Computed values

* La2MnGaO6 (P21/c): r²SCAN+U energy above the convex hull 15 meV atom⁻¹, mass density 6.85 g/cm^3
* NbScSi₂O₈ (I-4m2): r²SCAN Sc phonon band center 292 cm^-1, Nb phonon band center 260 cm^-1, Si phonon band center 594 cm^-1, O phonon band center 510 cm^-1
* Bi2Ti4O11 (C2/c), Bi on Ti's site, site 8f at 0.15 0.26 0.02, in the growth that favours it most: r²SCAN with HSE06 band edges defect formation energy ΔHD,q (q = +1, EF = EV) 0.09 eV, defect formation energy ΔHD,q (q = 0, EF = EV) 2.27 eV, defect formation energy ΔHD,q (q = -1, EF = EV) 3.67 eV
* K3Gd3O5NH (Cm): r²SCAN (remark: the magnetic order is undecided) maximum on-site magnetic moment 6.86 μB, saturation magnetisation μ_0M_s 0.40 T, E(lowest non-FM order) − E(FM) -4 meV per magnetic atom
* intermetallic TaCrMnGa (F-43m): r²SCAN magnetization M 0.75 μB per atom
* Ca2MgAu4Al3 (P-4m2): r²SCAN shear modulus 17.6 GPa, Young's modulus of elasticity 49.3 GPa, Poisson's ratio (μ) 0.40, mass density 7.80 g/cm^3, incompressibility K 79.1 GPa, universal anisotropy index A^U 0.98
* NiPdTe (Pnma): r²SCAN 44 component of the elastic stiffness tensor in Voigt notation 30.7 GPa, 55 component of the elastic stiffness tensor in Voigt notation 55.9 GPa, 66 component of the elastic stiffness tensor in Voigt notation 32.0 GPa
* strontium bismuth oxide Sr₄Bi₂O₉ (P2₁/c), O interstitial, in equilibrium with the phases into which the crystal would decompose: r²SCAN with HSE06 band edges (remark: further charges may be stable) defect formation enthalpy with the Fermi energy at midgap 1.71 eV
* gallium aluminum sulfide Ga₂Al₄S₉ (Cc): r²SCAN volume 21.9 Å3/atom
* AgGaS₂O₈ (C2/m): r²SCAN conduction-band Fröhlich electron–phonon coupling constant 2.93, electron polaron binding energy Ep 145 meV, electron polaron effective mass 0.90 mₑ, Frohlich coupling strength for holes 9.53, mean LO phonon frequency ωLO 48 meV
* Al2Ga2P2AsSb (Pmm2): SCAN E_f -0.42 eV atom⁻¹
* VK₂Br₄F₂ (I4/mmm): r²SCAN+U+rVV10 E_f -1.97 eV atom⁻¹